Q: What does r²SCAN give for Sr2InSn2 [C2/m]?
A: The elastic constant (C44) is 18.0 GPa, the elastic constant (C55) is 23.6 GPa, the elastic constant (C66) is 14.2 GPa, the elastic constant (C15) is -0.6 GPa, the elastic constant (C25) is 2.8 GPa and the elastic constant (C35) is -0.2 GPa.

Task: estimate the HSE06 + spin-orbit coupling result for Ga7AlSb8 [F-43m].
Answer: undoped conductivity over relaxation time (600 K) 0.0019 ×10¹⁸ per Ω m s and undoped conductivity over relaxation time (900 K) 0.048 ×10¹⁸ per Ω m s

Task: estimate the r2SCAN+rVV10 shifted to the HSE06 gap result for Ge2Na4Se5 [P-1].
Answer: refractive index at long wavelengths 2.35, electronic permittivity 5.51, refractive index at 589 nm 2.54, birefringence at long wavelengths 0.193, birefringence at 589 nm 0.221 and Abbe number 7.3

Task: estimate the r2SCAN+rVV10 shifted to the HSE06 gap result for Cl8Cs3Hg2Na [P-3m1].
Answer: refractive index at 589 nm (across c) 1.72 and refractive index at 589 nm (along c) 1.79

Q: What does r2SCAN+rVV10 with HSE06 band edges give for Mg on In's site in InGaS3 [Cmc21] (remark: further charges may be stable)?
A: The transition level above valence band (+3/+1) is 0.05 eV, the transition level below conduction band (+3/+1) is 2.72 eV, the transition level above valence band (+1/0) is 0.52 eV, the transition level below conduction band (+1/0) is 2.25 eV, the transition level above valence band (0/-1) is 0.61 eV and the transition level below conduction band (0/-1) is 2.16 eV.

Q: What does r2SCAN + spin-orbit coupling give for Li2IBr·2H2O [Pmm2]?
A: The valence spin splitting is 0.00 meV and the conduction spin splitting is 0.00 meV.

Task: estimate the r²SCAN result for As2Co2Sr [I4/mmm].
Answer: quadrupole coupling size (Co) 15.3 MHz, highest NQR line (Co) 3.01 MHz, field gradient Vzz (As) 2.32 ×10²¹ V/m², field gradient's asymmetry (As) 0.31, quadrupole coupling size (As) 17.4 MHz and highest NQR line (As) 8.86 MHz

Task: estimate the r2SCAN+rVV10 result for Mg2Te3Zn [Cc].
Answer: formation energy -0.85 eV/atom

Task: estimate the derived from HSE06, and from the study of self-trapping (r2SCAN, with the carrier's self-interaction removed) result for Ba3NaO6Ta [R-3c].
Answer: calculated band gap less the depth of the self-trapped hole's level 3.01 eV

Task: estimate the r²SCAN result for Ni4Ti5V [Pmma] (remark: elastically unstable).
Answer: density 6.34 g/cm³

Q: What does r²SCAN give for Au4GaSr [Cmcm]?
A: The reflectance (450 nm) is 67 %, the reflectance (550 nm) is 74 %, the reflectance (633 nm) is 74 % and the reflectance (650 nm) is 74 %.

Q: What does HISS+SOC give for Al2AsGa2Sb3 [P3m1]?
A: The calculated smallest direct gap is 0.674 eV.

Task: estimate the HSE06 + spin-orbit coupling result for electrons as charge carriers in As3BiGa4 [Amm2].
Answer: Seebeck coefficient at 900 K (doping 1e+18 per cm³) -18 μV/K, Seebeck coefficient at 900 K (doping 1e+19 per cm³) -69 μV/K and Seebeck coefficient at 900 K (doping 1e+20 per cm³) -120 μV/K

Q: What does r²SCAN give for MoRhPt3 [Cm]?
A: The nearest neighbours (Mo–Rh) is 2.56 Å, the nearest neighbours (Rh–Pt) is 2.66 Å and the nearest neighbours (Mo–Pt) is 2.68 Å.

Task: estimate the r²SCAN result for As2CaO6 [P-31m].
Answer: electron Frohlich coupling 1.89, electron polaron binding 143 meV, electron polaron mass 0.69 m_e and mean longitudinal polar phonon 74 meV

Q: What does r2SCAN with HSE06 band edges give for interstitial O (O_i) in O9V2Zn4 [P21] (Δμ at the growth limit of lowest defect ΔH_f)?
A: The formation energy with Fermi level at valence band top (charge +1) is 1.64 eV, the formation energy with Fermi level at valence band top (charge 0) is 2.44 eV, the formation energy with Fermi level at valence band top (charge -1) is 4.74 eV and the formation energy with Fermi level at valence band top (charge -2) is 7.04 eV.